Simulation summary

Q: What does revPBE give for nickel tantalate (P4_2/mnm)?
A: The cell volume V is 212.2 Å³, the number of formula units Z is 2 and the volume per atom is 11.79 Å³.

Task: estimate the PBEsol result for Li2VSe2 (Fmm2).
Answer: cell volume V 799.8 Å³, number of formula units Z 8 and volume per atom 19.99 Å³

Task: estimate the r2SCAN result for MgCd4HgS6 (Cm).
Answer: cell volume V (24 atoms) 602.0 Å³

Q: What does GFN1-xTB (tight binding) give for zinc-blende aluminum monophosphide?
A: The cell volume V (Z = 4) is 171.9 Å³ and the volume per atom is 21.49 Å³.

Task: estimate the PBE result for YAl4N5 (Immm).
Answer: cell volume V (20 atoms) 198.3 Å³ and volume per atom 9.915 Å³

Q: What does PBEsol give for karelianite (divanadium trioxide) (remark: doubtful)?
A: The cell volume V (hexagonal axes, Z = 6) is 281.9 Å³.

Task: estimate the optB88-vdW result for NaCl-type barium monoselenide.
Answer: cell volume V 298.1 Å³, number of formula units Z 4 and volume per atom 37.26 Å³

Q: What does r2SCAN give for RbNa3(O2)4 (I4/mmm)?
A: The cell volume V is 354.5 Å³, the number of formula units Z is 2 and the volume per atom is 14.77 Å³.

Q: What does r2SCAN give for KHgS (C2/m)?
A: The cell volume V is 339.4 Å³ and the number of atoms in the cell is 12.

Q: What does r2SCAN give for La6IrPd3 (P2_1/c)?
A: The cell volume V is 606.6 Å³, the number of atoms in the cell is 20 and the volume per atom is 30.33 Å³.

Task: estimate the PBE result for Li10Tl5Bi3Sb2 (R-3m).
Answer: cell volume V (hexagonal axes) 1359 Å³ and number of formula units Z 3

Task: estimate the PBEsol result for ordered ZnS0.125Se0.875 (P3m1).
Answer: cell volume V (16 atoms) 350.5 Å³

Q: What does r2SCAN give for La3Zn2Al (P4/mmm)?
A: The cell volume V is 161.2 Å³ and the number of atoms in the cell is 6.

Task: estimate the PBE result for ZnHgS2 (P4/mmm).
Answer: cell volume V 77.24 Å³ and number of formula units Z 1

Q: What does LDA give for SnSi3 (P3m1)?
A: The cell volume V is 180.5 Å³ and the number of formula units Z is 2.

Task: estimate the PBE result for WZ indium monophosphide.
Answer: cell volume V (4 atoms) 105.9 Å³